compound & symmetry & functional & CIELAB lightness & a* (CIELAB colour) & colour coordinate b* & C*ab \\
\hline
Sn2Ag2Ba & I4/mmm, no. 139 & r²SCAN & 86 & -3 & 22 & 23 \\
In3Pd2Sc & Pmc2_1, no. 26 & r²SCAN & 84 & 0.00 & 2 & 2 \\
Al8ZrSc3 & P3m1, no. 156 & r²SCAN & 80 & 1 & 2 & 3 \\
SnIn2Au7Sb2 & C2/m, no. 12 & r²SCAN & 88 & 0.00 & 4 & 4 \\
Zn6Au2Ag & C2/m, no. 12 & r²SCAN & 91 & 0.00 & 11 & 11 \\
B2 RuAl & Pm-3m & r²SCAN & 63 & 34 & -1 & 34 \\
Ti3NbRu4 & Pmmm & r²SCAN & 81 & 1 & -4 & 4 \\
Sr4Pt3Si & Pmm2 & r²SCAN & 72 & -2 & 1 & 3 \\
Au4YLa & C2/m, no. 12 & r²SCAN & 73 & 4 & 2 & 4 \\
In3ZnRh4 & P4/mmm, no. 123 & r²SCAN & 77 & -1 & 3 & 3 \\
TiTaAlC & P63mc & r²SCAN & 71 & 4 & -1 & 4 \\
YAuGa3 & I-4m2 & r²SCAN & 80 & -2 & -4 & 4 \\
AlCrRh2 & Fm-3m, no. 225 & r²SCAN & 81 & -1 & 6 & 6 \\
InPt2Ba2 & Immm, no. 71 & r²SCAN & 75 & -1 & 9 & 9 \\
Al3Pd5La2 & Ibam, no. 72 & r²SCAN & 79 & 3 & 4 & 5 \\
AgIrMg2 & P4/mmm, no. 123 & r²SCAN & 83 & 1 & 12 & 12 \\
HfNi2ZnSb2 & I-42d & r²SCAN & 75 & -2 & 1 & 2 \\
SbP2O6 & Cmcm & r²SCAN & 35 & 0.00 & -6 & 6 \\
Y2Ir2Cu & C2/c & r²SCAN & 77 & 0.00 & 2 & 2 \\
ZrPd2Au & Pmmn & r²SCAN & 76 & 0.00 & -1 & 1 \\
CaAuSi & Imm2 & r²SCAN & 73 & -4 & 2 & 5 \\
Cu2ZrGa & Fm-3m & r²SCAN & 73 & 6 & -1 & 6 \\
AlGaAu3 & Pmmn, no. 59 & r²SCAN & 88 & -1 & 4 & 4 \\
In3AuPt12 & P4/mmm, no. 123 & r²SCAN & 84 & 0.00 & 5 & 5 \\
IrRuV & Cmcm, no. 63 & r²SCAN & 84 & 1 & -2 & 3 \\
Ca2MgPt2Sn3 & Cm & r²SCAN & 76 & 2 & -1 & 2 \\
Zn9Ni2La & I4_1/amd, no. 141 & r²SCAN & 83 & -3 & 2 & 4 \\
Ba4SrBi3O12 & Im-3m & r²SCAN & 46 & 1 & -11 & 11 \\
Sn2Ag4Sr3 & C2/m, no. 12 & r²SCAN & 80 & -2 & 6 & 6 \\
TiRhPdIn & F-43m & r²SCAN & 73 & 6 & -6 & 8 \\
Pt4MgSr & F-43m, no. 216 & r²SCAN & 80 & 1 & 1 & 2 \\
Ga2Zn2MgCa & P-3m1, no. 164 & r²SCAN & 82 & 0.00 & -4 & 4 \\